DFT results

CoAlO3 (R3c)
functional: DFT (r2SCAN)
total spin moment: 0.00 μB/formula unit

EuSn5I12 (C2/m)
functional: r2SCAN+rVV10
total spin moment: 7.00 μB/formula unit

BaCu9Al4 (Ima2)
functional: DFT (r2SCAN)
total spin moment: 0.00 μB/formula unit

VPd2Au (Cmcm)
functional: DFT (r2SCAN)
total spin moment: 0.00 μB/formula unit

Zn2PtO4 (P2/c)
functional: DFT (r2SCAN)
total spin moment: 0.00 μB/formula unit

CaNbO3 (R3c)
functional: DFT (r2SCAN)
total spin moment: 0.18 μB/formula unit

LiNi2FeO4 (I4/mmm)
functional: r2SCAN+U
total spin moment: 0.00 μB/formula unit

TlAlTe2 (Immm)
functional: r2SCAN+rVV10
total spin moment: 0.00 μB/formula unit

SrSiO3 (P212121)
functional: DFT (r2SCAN)
total spin moment: 0.00 μB/formula unit

V3WRu2 (P4/mmm)
functional: DFT (r2SCAN)
total spin moment: 0.67 μB/formula unit

BaSrV2O6 (Cmc21)
functional: r2SCAN+U
total spin moment: 2.0 μB/formula unit

V7Mn8Si (R-3m)
functional: DFT (r2SCAN)
total spin moment: 5.40 μB/formula unit

La2BiSb (P4/mmm)
functional: DFT (r2SCAN)
total spin moment: 0.00 μB/formula unit

B14Se5 (C2)
functional: r2SCAN+rVV10
total spin moment: 0.00 μB/formula unit

Co2TlAs2 (I4/mmm)
functional: DFT-PBEsol
total spin moment: 0.00 μB/formula unit

KDy(CO3)2 (C2/c)
functional: PBE0
remark: 4f moments left out
total spin moment: 0.00 μB/formula unit

Li2O2 (P-6m2)
functional: DFT (r2SCAN)
total spin moment: 0.00 μB/formula unit

MgMo2O4 (P2/m)
functional: r2SCAN+U
total spin moment: 0.00 μB/formula unit

Ag16Cd8RhSi7O32 (P1)
functional: r2SCANh
remark: the magnetic order is undecided
total spin moment: 1.00 μB/formula unit

SrPd4Au8 (I4/mmm)
functional: DFT (r2SCAN)
total spin moment: 0.00 μB/formula unit

AcBiThO6 (Imm2)
functional: DFT (r2SCAN)
total spin moment: 0.00 μB/formula unit

ThHfTe4 (P2/m)
functional: r2SCAN+rVV10
total spin moment: 0.00 μB/formula unit

YPtTiTe5 (P-1)
functional: r2SCAN+rVV10
remark: the magnetic order is undecided
total spin moment: 0.34 μB/formula unit

Ti5Ga4 (P63/mcm)
functional: DFT-PBE
total spin moment: 0.00 μB/formula unit

NbO (Pm-3m)
functional: r2SCAN+rVV10
total spin moment: 0.00 μB/formula unit

MnTiS2Br2 (Pmm2)
functional: DFT (LDA)
remark: another spin order may be lower
total spin moment: 3.74 μB/formula unit

Ga15MoSe40 (P1)
functional: r2SCAN+rVV10
remark: the magnetic order is undecided
total spin moment: 1.00 μB/formula unit

ZnBeSiO4 (R3)
functional: DFT (r2SCAN)
total spin moment: 0.00 μB/formula unit

PtIrF8 (P-1)
functional: DFT (r2SCAN)
total spin moment: 0.00 μB/formula unit

LaFeAl2O6 (I-42m)
functional: SCAN
remark: not the ground state
total spin moment: 5.0 μB/formula unit

KBa3Ti2Nb2O12 (P-4m2)
functional: DFT (r2SCAN)
total spin moment: 0.00 μB/formula unit

LaMnCoGe2 (I-4m2)
functional: MS-PBEl
remark: other calculations of this phase find no net moment
total spin moment: 4.78 μB/formula unit